Task: estimate the PET-OMat-S (machine-learned potential) result for ZrRhPdAu [Pmmm].
Answer: unit-cell volume (Z = 1) 66.43 Å³

Task: estimate the PET-MAD-S 1.6 (machine-learned potential) result for Zr4AuAg [P4/mmm].
Answer: unit-cell volume (Z = 1) 127.9 Å³

Q: What does PET-OMat-S (machine-learned potential) give for BaEu2Cu6Al3 [C2/m]?
A: The unit-cell volume (Z = 2) is 504.5 Å³.

Task: estimate the r²SCAN result for Y3ScSi3 [R3c].
Answer: unit-cell volume (hexagonal axes) 972.3 Å³, number of atoms in the cell 42 and volume per atom 23.15 Å³

Q: What does r²SCAN give for K2Al(CO3)(PO4) [P21/m]?
A: The unit-cell volume (24 atoms) is 337.0 Å³.

Task: estimate the r²SCAN result for Ge2BiSbTe5 [Cm].
Answer: unit-cell volume 589.6 Å³ and number of atoms in the cell 18

Q: What does PET-OMat-S (machine-learned potential) give for ordered Zr0.5Ti0.5Si2 [C2/m]?
A: The unit-cell volume is 375.9 Å³, the number of atoms in the cell is 24 and the volume per atom is 15.66 Å³.

Task: estimate the r2SCAN+rVV10 result for Sc2InCl3F4 [Immm].
Answer: unit-cell volume (Z = 4) 908.0 Å³ and volume per atom 22.70 Å³

Task: estimate the HISS+SOC result for Pb3Zn5S6Te2 [P3m1].
Answer: unit-cell volume 427.7 Å³ and number of formula units Z 1

Q: What does MACE-MPA-0 (machine-learned potential) give for BaSrSn2N4 [I-4]?
A: The unit-cell volume is 286.2 Å³ and the number of formula units Z is 2.

Q: What does PBEsol give for rock-salt PbS?
A: The unit-cell volume (Z = 4) is 205.6 Å³.

Task: estimate the TM result for ZrW2AlC2 [P63/mmc].
Answer: unit-cell volume 155.4 Å³ and number of formula units Z 2

Q: What does r²SCAN give for Zr6MnRu5 [Immm]?
A: The unit-cell volume is 410.9 Å³ and the number of atoms in the cell is 24.

Task: estimate the SG4 result for CdPbTe2 [P4/mmm].
Answer: unit-cell volume (4 atoms) 119.8 Å³ and volume per atom 29.94 Å³

Task: estimate the PBE result for Cu3ZnO4 [Pm-3m].
Answer: unit-cell volume 77.86 Å³ and number of formula units Z 1

Q: What does r2SCAN+U give for RbMnMo2O8 [C2/m]?
A: The unit-cell volume is 422.2 Å³ and the number of formula units Z is 2.

Task: estimate the GFN1-xTB (tight binding) result for Ga2AlAs3 [Cm].
Answer: unit-cell volume 557.1 Å³ and number of atoms in the cell 24

Q: What does PBE give for CsLiClI [R3m]?
A: The unit-cell volume (hexagonal axes) is 425.4 Å³, the number of formula units Z is 3 and the volume per atom is 35.45 Å³.

Q: What does r2SCAN+rVV10 give for La6As2PS3 [C2/m]?
A: The unit-cell volume (24 atoms) is 649.2 Å³.

Q: What does AM05 give for Ba2B6O9(OH)4 [P21]?
A: The unit-cell volume (50 atoms) is 498.5 Å³.

Task: estimate the vdW-DF-cx result for cubic ZrO2.
Answer: unit-cell volume 131.6 Å³, number of atoms in the cell 12 and volume per atom 10.97 Å³

Q: What does HSEsol give for Mg31GaAsSe31 [R3m]?
A: The unit-cell volume (hexagonal axes, Z = 3) is 4961 Å³.

Task: estimate the r²SCAN result for Sr3YScO6 [R-3c].
Answer: unit-cell volume (hexagonal axes, 66 atoms) 982.1 Å³

Task: estimate the r2SCAN+rVV10 result for Ba4AsS2Br [P2/m].
Answer: unit-cell volume 279.3 Å³, number of atoms in the cell 8 and volume per atom 34.91 Å³